Compound  Space group  Method  Remark  Result
ordered Ga0.5Al0.5As0.75Sb0.25  No. 35  HSE06 hybrid DFT  -  cell volume 390.9 Å³; number of atoms in the cell 16; volume per atom 24.43 Å³
Ti5NiN  No. 63  r2SCAN meta-GGA  -  volume of the conventional unit cell 402.1 Å³; number of atoms in the cell 28; volume per atom 14.36 Å³
BaMg2Ag2  No. 129  DFT (PBE)  -  unit cell volume 272.6 Å³; number of atoms in the cell 10
YSn2TaN4  P1  r²SCAN+rVV10  -  conventional cell volume (80 atoms) 1395 Å³
Sn4ZrS4Se6  No. 156  optB88-vdW  -  unit cell volume (Z = 1) 385.2 Å³
ZrPdGa  No. 8  DFT (PBEsol)  -  unit cell volume 100.1 Å³; number of formula units Z 2
ZrTa3C4  No. 47  DFT (PBE)  -  cell volume (8 atoms) 92.69 Å³
Ca8Pd3Au  No. 89  MACE-MPA-0 (machine-learned potential)  -  volume of the unit cell 343.3 Å³; number of atoms in the cell 12
Y5VB6C3  No. 156  r2SCAN meta-GGA  -  cell volume V 189.8 Å³; number of formula units Z 1; volume per atom 12.65 Å³
L12 FePt3  -  DFT (PBEsol)  not the ground state  cell volume (4 atoms) 57.29 Å³; volume per atom 14.32 Å³
InGa5P4As2  P3m1  PET-OMat-S (machine-learned potential)  -  cell volume V (Z = 1) 272.6 Å³
Y4GeAs2Se  P2/m  r2SCAN meta-GGA  -  cell volume V (8 atoms) 198.2 Å³; volume per atom 24.78 Å³
Ta2WMo2  I4mm  r²SCAN+SOC  -  unit cell volume (10 atoms) 164.7 Å³
LuCo  No. 63  r2SCAN meta-GGA  -  unit cell volume (Z = 4) 147.5 Å³
Hf2ZnGa5  No. 123  DFT (PBE)  -  unit cell volume (8 atoms) 136.2 Å³; volume per atom 17.03 Å³
MgZn2SSe2  No. 8  DFT (PBEsol)  -  volume of the unit cell 269.0 Å³; number of atoms in the cell 12
LiCa4B3N6  Im-3m  DFT-LDA  -  unit cell volume (Z = 2) 336.3 Å³
InS  No. 194  PET-MAD-S 1.6+D3(BJ) (machine-learned potential)  -  cell volume V 210.8 Å³; number of atoms in the cell 8
IrRhNi2  No. 119  SevenNet-0 (machine-learned potential)  -  volume of the conventional unit cell 101.6 Å³; number of formula units Z 2
BaPbAl4Se4Te4  C222  N12  -  unit cell volume (Z = 2) 849.6 Å³
InGaZnO4  R3m  PET-OMat-S (machine-learned potential)  -  unit cell volume (hexagonal axes) 255.7 Å³; number of atoms in the cell 21
Li2Hf3N4  P63mc  r2SCAN meta-GGA  -  unit cell volume (18 atoms) 192.2 Å³; volume per atom 10.68 Å³
Ga5AlSb6  No. 156  DFT (PBE)  -  unit-cell volume 361.4 Å³; number of atoms in the cell 12; volume per atom 30.12 Å³
chalcopyrite ZnGeAs2  -  rVV10  -  volume of the conventional unit cell (Z = 4) 383.4 Å³